Simulation summary

- GeSi7 (P-43m): r2SCAN, quasi-harmonic to first order, at constant pressure, with the electrons' part, if any heat capacity at constant pressure at 300 K (r2SCAN) 161.6 J/(mol K)
- TiFe3 intermetallic (Cmcm): DFT (r2SCAN) hull distance 52 meV atom⁻¹, energy of cohesion 4.78 eV atom⁻¹, DOS(E_F) 0.62 per eV per atom, Sommerfeld constant without mass enhancement 5.84 mJ/(mol K²), theoretical density 7.16 g/cc
- MnPd4Te (C2/m): DFT (r2SCAN) hull distance 88 meV atom⁻¹, energy of cohesion 3.97 eV atom⁻¹, DOS(E_F) 0.37 per eV per atom, Sommerfeld constant without mass enhancement 5.22 mJ/(mol K²), theoretical density 10.44 g/cc, SOC-corrected formation energy -0.310 eV atom⁻¹
- Ag9In4 with 14/36 of the Ag sublattice occupied by Zn and 2/16 of the In sublattice by Sn: DFT (r2SCAN) (remark: it fails the test of stability) reaction volume change ΔV/V_0 (elements → compound) -2.39 %, formation energy (E_form) 0.0202 eV/atom, energy relative to competing phases 0.0615 eV/atom
- ZnPtSbO6 (P-31c): DFT (r2SCAN) hull distance 104 meV atom⁻¹, energy of cohesion 4.07 eV atom⁻¹, DOS(E_F) 0.34 per eV per atom, Sommerfeld constant without mass enhancement 7.20 mJ/(mol K²), theoretical density 7.81 g/cc, SOC-corrected formation energy -1.104 eV atom⁻¹
- Ta2V2CN3 (Pm): PBEsol+DMFT Sommerfeld coefficient γ 12.800 mJ/(mol K²)
- Mn5Ga2B2 (Cmce): DFT (r2SCAN) hull distance 91 meV atom⁻¹, energy of cohesion 4.03 eV atom⁻¹, DOS(E_F) 0.32 per eV per atom, Sommerfeld constant without mass enhancement 6.84 mJ/(mol K²), theoretical density 7.00 g/cc
- Ta5Tc4Os (P4/mmm): DFT (r2SCAN) hull distance 17 meV atom⁻¹, energy of cohesion 7.84 eV atom⁻¹, DOS(E_F) 0.28 per eV per atom, Sommerfeld constant without mass enhancement 6.6 mJ/(mol K²), theoretical density 15.49 g/cc, SOC-corrected formation energy -0.553 eV atom⁻¹
- baghdadite (Ca3ZrSi2O9): DFT (r2SCAN) entropy of lattice vibrations at 50 K 14 J/(mol K), entropy of lattice vibrations at 100 K 61 J/(mol K), entropy of lattice vibrations at 200 K 172 J/(mol K), entropy of lattice vibrations at 298 K 268 J/(mol K), entropy of lattice vibrations at 600 K 483 J/(mol K), entropy of lattice vibrations at 1000 K 660 J/(mol K)
- YSc3Ag4 (Im-3m): PET-OMAD-S (machine-learned potential) average linear CTE at 300 K 16.01 10⁻⁶/K, mode-averaged Grüneisen parameter at T = 300 K 1.941, isobaric heat capacity at 300 K 198.64 J/(mol K), entropy at 298.15 K 335.92 J/(mol K)
- amorphous Si0.44Ta0.32Zr0.24O2.16: r2SCAN+rVV10 (remark: a learned potential made the glass) vibrational entropy at 300 K 2.10 k_B per atom, phonon zero-point energy 84.9 meV atom⁻¹
- titanium vanadium nitride (TiVN2) (R-3m), m/n superlattice, m = 1, n = 1: PBEsol+DMFT Sommerfeld coefficient γ 8.476 mJ/(mol K²)
- Eu2(AsO4)(CO3) (P-1): DFT (r2SCAN) hull distance 0.0 meV atom⁻¹, energy of cohesion 5.57 eV atom⁻¹, DOS(E_F) 0.93 per eV per atom, Sommerfeld constant without mass enhancement 24.1 mJ/(mol K²), theoretical density 5.89 g/cc
- vanadium selenide (V2Se3) (R-3c): PBEsol+DMFT (remark: not the ground state) Sommerfeld coefficient γ 27.545 mJ/(mol K²)
- Co5PdAl6 intermetallic (Cmmm): PBEsol+DMFT Sommerfeld coefficient γ 33.92 mJ/(mol K²)
- amorphous Ga0.62Zn0.38O1.31: r2SCAN+rVV10 (remark: a learned potential made the glass) vibrational entropy at 300 K 2.51 k_B per atom, phonon zero-point energy 66.7 meV atom⁻¹
- (O2)SnF5 (C2): r2SCAN+rVV10 entropy of lattice vibrations at 50 K 31.2 J/(mol K), entropy of lattice vibrations at 100 K 81.6 J/(mol K), entropy of lattice vibrations at 200 K 164.8 J/(mol K), entropy of lattice vibrations at 298 K 226.4 J/(mol K), entropy of lattice vibrations at 600 K 349.6 J/(mol K), entropy of lattice vibrations at 1000 K 446.4 J/(mol K)
- Cu10Sn3 with 3/6 substitution of Sn atoms by Zn: DFT (r2SCAN) (remark: it fails the test of stability) reaction volume change ΔV/V_0 (elements → compound) -4.58 %, formation energy (E_form) -0.0135 eV/atom, energy relative to competing phases 0.0234 eV/atom
- titanium vanadium manganese carbide (TiVMnC) (I4mm), double counting: fixed, bands: r2scan, kelvin: 600: r2SCAN+DMFT at 600 K with a fixed double counting relative DMFT spectral weight of the magnetic ions at the poorer gap edge (taken as 0 for no gap or a gap set by a wide band) 0.00 %, electronic heat capacity coefficient by DMFT 2.0 mJ/(mol K²)
- amorphous Si0.59Mg0.33Al0.08O1.63: r2SCAN+rVV10 (remark: a learned potential made the glass) vibrational entropy at 300 K 1.76 k_B per atom, phonon zero-point energy 95.3 meV atom⁻¹
- Co3Pt5 intermetallic (P4/mmm): DFT (r2SCAN) hull distance 1 meV atom⁻¹, energy of cohesion 5.47 eV atom⁻¹, DOS(E_F) 0.68 per eV per atom, Sommerfeld constant without mass enhancement 12.72 mJ/(mol K²), theoretical density 17.26 g/cc, SOC-corrected formation energy -0.132 eV atom⁻¹
- Ti2ZrAl5 (I4/mmm): PET-OMAD-S (machine-learned potential) lowest zone-centre optic mode frequency (negative when imaginary) 159.4 1/cm, average linear CTE at 300 K 10.92 10⁻⁶/K, mode-averaged Grüneisen parameter at T = 300 K 1.501, isobaric heat capacity at 300 K 180.88 J/(mol K), entropy at 298.15 K 194.00 J/(mol K)
- Sr2NbO4 (I4/mmm), at 5 GPa: PBEsol+DMFT Sommerfeld coefficient γ 12.257 mJ/(mol K²)
- Ir7Pt (Fm-3m): DFT (r2SCAN) hull distance 53 meV atom⁻¹, energy of cohesion 6.89 eV atom⁻¹, DOS(E_F) 1.00 per eV per atom, Sommerfeld constant without mass enhancement 18.88 mJ/(mol K²), theoretical density 22.32 g/cc, SOC-corrected formation energy 0.052 eV atom⁻¹
- Hf3Mn2Si4 (C2/m): DFT (r2SCAN) hull distance 110 meV atom⁻¹, energy of cohesion 5.51 eV atom⁻¹, DOS(E_F) 0.49 per eV per atom, Sommerfeld constant without mass enhancement 10.35 mJ/(mol K²), theoretical density 8.92 g/cc, SOC-corrected formation energy -0.595 eV atom⁻¹
- Nb2Co4Pt3 intermetallic (P-3m1): PBEsol+DMFT Sommerfeld coefficient γ 37.080 mJ/(mol K²)
- La6SbP3S2 (C2/m): r2SCAN+rVV10 hull distance 36 meV atom⁻¹, energy of cohesion 5.74 eV atom⁻¹, DOS(E_F) 0.32 per eV per atom, Sommerfeld constant without mass enhancement 9.1 mJ/(mol K²), theoretical density 5.49 g/cc, SOC-corrected formation energy -1.999 eV atom⁻¹
- double perovskite Sr2DyNbO6: DFT (r2SCAN) entropy of lattice vibrations at 50 K 19 J/(mol K), entropy of lattice vibrations at 100 K 68 J/(mol K), entropy of lattice vibrations at 200 K 163 J/(mol K), entropy of lattice vibrations at 298 K 239 J/(mol K), entropy of lattice vibrations at 600 K 395 J/(mol K), entropy of lattice vibrations at 1000 K 518 J/(mol K)
- zinc titanium nitride (ZnTi2N3) (R3m): r2SCAN, harmonic, at constant volume lattice specific heat at 298 K in the harmonic approximation (r2SCAN) 114.6 J/(mol K)
- Ta2MoCo (P4/mmm), (110) surface, 4.5 Å film: PBEsol+DMFT Sommerfeld coefficient γ 10.156 mJ/(mol K²)
- ordered Hf0.5Zr0.5P (P-3m1): DFT (r2SCAN) hull distance 0.0 meV atom⁻¹, energy of cohesion 6.20 eV atom⁻¹, DOS(E_F) 0.29 per eV per atom, Sommerfeld constant without mass enhancement 1.38 mJ/(mol K²), theoretical density 7.51 g/cc, SOC-corrected formation energy -1.497 eV atom⁻¹
- Nb4Ge2CN (P-3m1): DFT (r2SCAN) hull distance 86 meV atom⁻¹, energy of cohesion 6.41 eV atom⁻¹, DOS(E_F) 0.36 per eV per atom, Sommerfeld constant without mass enhancement 6.72 mJ/(mol K²), theoretical density 7.91 g/cc